Computed values

Calculations on CaC2-III in C2/m with HSE06 hybrid DFT yield a calculated band-gap energy of 3.54 eV.
Calculations on dinickel silicide deposited on silicon(001), with interfacial Au with r2SCAN meta-GGA yield a specific interfacial energy of 1.23 J/m².
Calculations on HfZr₃Ir₂ in Pmc2₁, orthorhombic with r2SCAN meta-GGA yield a mean Hf Bader volume of 16.0 Å³, a mean Zr Bader volume of 15.0 Å³ and a mean Ir Bader volume of 30.7 Å³.
With r2SCAN+rVV10 with HSE06 band edges, we obtain for a rhombohedral PdCoO₂(011̄2) contact to orthorhombic AgCu₂PS₄(110) (remark: this method failed a lab check: a barrier's change between two metals on one substrate) an n-SBH of 1.49 eV and a p-SBH of 1.00 eV.